Computed values

GGA-PBEsol gives triclinic C3Ru2Ta2 (space group P-1, triclinic) a unit cell volume (Z = 1) of 81.22 Å³ and a volume per atom of 11.60 Å³.

r2SCAN+U predicts that monoclinic CuLi2NiO4 (space group C2/c, monoclinic) has a cell volume V of 281.0 Å³, a number of atoms in the cell of 32 and a volume per atom of 8.780 Å³.

SCAN predicts that cubic GeRu2V (space group Fm-3m, cubic) has a volume of the conventional unit cell of 212.0 Å³ and a number of formula units Z of 4.

r2SCAN+U+rVV10 gives orthorhombic CsKMo3O10 (space group Pnma, orthorhombic) a cell volume V (60 atoms) of 958.2 Å³.